First-principles data

We ran SevenNet-l3i5 (machine-learned potential) on Ni2In-type Mg2Sn (P63/mmc) and found that its cell volume V is 139.0 Å³ and its number of atoms in the cell is 6.
When spinel Sn$_{3}$N$_{4}$ is calculated with SCAN, the volume of the conventional unit cell is 737.4 Å³ and the number of atoms in the cell is 56.
We ran DFT-r2SCAN on hexagonal Lu$_{2}$Os$_{3}$Ir (P6$_{3}$/mmc, no. 194) and found that its unit cell volume (12 atoms) is 207.6 Å³.
When orthoferrite TbFeO$_{3}$ is calculated with r2SCAN+U, the unit-cell volume is 227.0 Å³ and the number of atoms in the cell is 20.
We ran PBE+D3 on matlockite-type SrFCl and found that its cell volume V (6 atoms) is 119.9 Å³.
When TiSiC2 (R3m) is calculated with WC, the unit cell volume (hexagonal axes, 12 atoms) is 139.2 Å³.
We ran mBEEF on CaCdZnSi2 (I-4m2) and found that its cell volume (Z = 2) is 199.7 Å³.
When rhombohedral In$_{7}$P$_{2}$As$_{3}$Sb$_{2}$ (R3m, no. 160) is calculated with DFT-r2SCAN, the unit-cell volume (hexagonal axes) is 1241 Å³ and the number of atoms in the cell is 42.
When cubic LaPt$_{4}$Zn (F-43m, no. 216) is calculated with DFT-r2SCAN, the cell volume V (Z = 4) is 441.4 Å³.
When BeZn3S2Se2 (Amm2) is calculated with DFT-PBEsol, the volume of the unit cell (16 atoms) is 309.9 Å³.
We ran DFT (LDA) on hexagonal Ru$_{3}$Ir (P-6m2, no. 187) and found that its cell volume V is 52.82 Å³ and its number of formula units Z is 1.
When orthorhombic Pd$_{3}$Ni$_{3}$Cd$_{2}$ (Pmmm, no. 47) is calculated with DFT-PBEsol, the conventional cell volume is 112.0 Å³, the number of formula units Z is 1 and the volume per atom is 14.00 Å³.
When orthorhombic Pt$_{5}$Cu$_{7}$ (Cmmm, no. 65) is calculated with DFT-r2SCAN, the conventional cell volume (Z = 2) is 318.8 Å³.
We ran DFT-r2SCAN on monoclinic Ca$_{3}$Gd$_{9}$Al$_{13}$Si$_{7}$O$_{44}$N$_{4}$ (C2, no. 5) and found that its volume of the unit cell is 1739 Å³ and its number of formula units Z is 2.
We ran DFT (LDA) on InGa2P3 (Cm) and found that its volume of the unit cell (24 atoms) is 512.6 Å³.
When tetragonal SiB$_{2}$P$_{2}$ (I4$_{1}$md, no. 109) is calculated with DFT-r2SCAN, the conventional cell volume (Z = 4) is 261.4 Å³.
We ran r2SCAN+rVV10 on LiAlP2S6 (P312) and found that its volume of the conventional unit cell is 195.6 Å³ and its number of formula units Z is 1.
We ran MACE-MPA-0 (machine-learned potential) on tetragonal Ti$_{2}$Ta$_{5}$ (I4/mmm, no. 139) and found that its unit-cell volume is 249.7 Å³ and its number of atoms in the cell is 14.
We ran DFT-PBE on orthorhombic TiSi (Cmmm, no. 65) and found that its unit cell volume is 58.27 Å³ and its number of formula units Z is 2.
We ran DFT-r2SCAN on orthorhombic Sr$_{3}$Pd$_{3}$Ga$_{2}$ (Pnma, no. 62) and found that its cell volume V (32 atoms) is 783.0 Å³.
We ran r2SCAN+U on triclinic Fe$_{2}$B$_{2}$O$_{5}$ (P1, no. 1) and found that its volume of the unit cell (Z = 1) is 94.50 Å³ and its volume per atom is 10.50 Å³.
When rhombohedral BeCd$_{3}$S$_{2}$Se$_{2}$ (R3m, no. 160) is calculated with DFT-r2SCAN, the unit-cell volume (hexagonal axes, Z = 3) is 470.7 Å³.
When orthorhombic InAlPSb (Pmm2, no. 25) is calculated with optB88-vdW, the volume of the conventional unit cell (4 atoms) is 113.4 Å³ and the volume per atom is 28.35 Å³.
When BaWON2 (Amm2) is calculated with DFT-r2SCAN, the volume of the unit cell is 142.5 Å³ and the number of atoms in the cell is 10.
We ran EAM (force field) on orthorhombic NiCu$_{2}$Al$_{3}$ (Fmm2, no. 42) (remark: doubtful: it relaxed to a cell whose proportions differ from the given one's by over 8%) and found that its cell volume V is 355.9 Å³ and its number of formula units Z is 4.
We ran DFT-PBEsol on orthorhombic Fe$_{3}$PtPdNi (Amm2, no. 38) and found that its unit-cell volume is 149.9 Å³, its number of atoms in the cell is 12 and its volume per atom is 12.49 Å³.
When hexagonal CaRh$_{6}$B$_{4}$ (P6/mmm, no. 191) is calculated with DFT-r2SCAN, the cell volume V is 151.8 Å³, the number of formula units Z is 1 and the volume per atom is 13.80 Å³.
We ran r2SCAN-L on SrAuO2 (R-3m) and found that its unit cell volume (hexagonal axes) is 241.0 Å³, its number of atoms in the cell is 12 and its volume per atom is 20.08 Å³.
We ran PET-MAD-S 1.6 (machine-learned potential) on Rb2Mg2PSb (P4mm) and found that its unit cell volume is 180.9 Å³, its number of formula units Z is 1 and its volume per atom is 30.16 Å³.
When Cd2Ge2AsP3 (C2) is calculated with DFT-r2SCAN, the cell volume V is 370.2 Å³ and the number of atoms in the cell is 16.
When tetragonal LiBiPt$_{2}$O$_{4}$ (P4/nmm, no. 129) is calculated with DFT-r2SCAN, the unit cell volume (16 atoms) is 208.0 Å³.
We ran DFT-HSE06 on tetragonal BeZnSe$_{2}$ (I-42d, no. 122) and found that its unit-cell volume (Z = 4) is 317.7 Å³.